{"formula": "SrAl2As2", "sg": "R-3m", "xc": "DFT-HSE06", "optical dielectric constant": 9.55, "real part of the refractive index": 3.09, "birefringence": 0.075, "reflectance R (hν < E_g)": 0.261, "clamped-ion polarisability [Å³ per formula unit]": 21.7}
{"formula": "3C-SiC(100)–ZrNi₃ interface", "xc": "r2SCAN with HSE06 band edges", "remark": "this method failed its lab check", "electron Schottky barrier [eV]": 0.68, "hole Schottky barrier [eV]": 1.54}